crystal  symmetry  system  method  remark  result  measured
Mg3AlHf12C4N12  Im-3m  -  r2SCAN  -  volume 11.5 Å^3/atom  -
AsGaSn2  I-42d  -  r2SCAN+rVV10  -  magnetic moment per atom 0.00 μB per atom  -
CdPPt5  P4/mmm  -  r2SCAN  -  resistivity–mean free path product along the worst axis 15.6 ×10⁻¹⁶ Ω m²  -
ordered NbW1.5Mo0.5  Cmmm  -  r2SCAN  -  ΔEf -0.05 eV per atom  -
BrCl7Pu3  P3m1  -  r2SCAN+rVV10  -  magnetisation μ0M 0.51 T; spin polarization at the Fermi level 100 %  -
CsB3O5  P212121  -  r2SCAN  -  mean on-site interatomic force constant (IFC) for Cs 30 N/m; mean on-site interatomic force constant (IFC) for B 625 N/m; mean on-site interatomic force constant (IFC) for O 443 N/m  -
CsPS6Ta  P2_1/c  -  r2SCAN+rVV10  -  DOS effective mass md* of the conduction band 5.9 m_e; effective conduction band density of states (300 K) 3.6e+20 cm⁻³; splitting between the lowest and second-lowest conduction bands 0.00 eV; mh* 3.5 m_e; valence-band density-of-states effective mass 4.2 m_e; effective density of states at the valence band edge at 300 K 2.1e+20 cm⁻³  -
ordered ScHf0.5Zr2.5  I4mm  -  r2SCAN  -  D_calc 6.40 g/cc  -
LaBi3Se6  P21/m  F on Se's site, site 2e at 0.97 0.25 0.11  r2SCAN+rVV10 with HSE06 band edges  further charges may be stable  trap level Et − Ev (-/+) 1.28 eV; trap depth Ec − Et (-/+) 0.29 eV  -
CaCuSe3Y  Cmcm  holes  r2SCAN + spin-orbit coupling  -  thermoelectric power (TEP) at 300 K with doping of 1e+18 per cubic centimetre 486 uV/K; thermoelectric power (TEP) at 300 K with doping of 1e+19 per cubic centimetre 294 uV/K; thermoelectric power (TEP) at 300 K with doping of 1e+20 per cubic centimetre 141 uV/K; thermoelectric power (TEP) at 300 K with doping of 1e+21 per cubic centimetre 50 uV/K  -
CaGa2O4  Pna2_1  -  HSEsol  of the electrons alone, at long wavelengths  optical refractive index 1.77; linear birefringence 0.0408  CaGa2O4 (phase not stated): refractive index 1.751 (at 589 nm, least principal value)
zinc-blende HgSe  F-43m  -  r2SCAN+rVV10  -  D_calc 8.00 g/cc; ΔE vs. competing phases 24 meV atom⁻¹; cohesive energy per atom 1.95 eV per atom; electronic DOS g(EF) 0.01 per eV per atom  density 8.24 g/cm³ (tiemannite, calculated from X-ray cell), cohesive energy 1.82 eV per atom (298 K)
HgIn2Te2  P2_1/m  -  r2SCAN+rVV10  elastically unstable  elastic stiffness C44 -1.7 GPa; elastic stiffness C55 5.9 GPa; elastic stiffness C66 7.5 GPa; elastic stiffness C15 -0.7 GPa; elastic stiffness C25 0.1 GPa; elastic stiffness C35 -5.4 GPa  -
BaCa2Si3O9  P-1  Ca vacancy, site 2i at 0.27 0.22 0.49  r2SCAN with HSE06 band edges  further charges may be stable  trap level Et − Ev (2-/-) 2.14 eV; trap depth Ec − Et (2-/-) 4.37 eV  -
Zr6MnSn2  P-62m  -  r2SCAN  metallic, and in good metals electrons carry most of the heat  bulk modulus divided by modulus of rigidity 2.05; longitudinal speed of sound 4.89 km s⁻¹; transverse sound velocity 2.66 km s⁻¹; average sound speed v_avg 2.96 km s⁻¹; θD 314 K; minimum lattice thermal conductivity 0.72 W/(m·K)  -
Ga2PdPtZr2  Amm2  -  PBEsol  -  density of electronic states g(E) within roughly 0.4 eV on either side of the Fermi level 0.558 states/eV per atom  -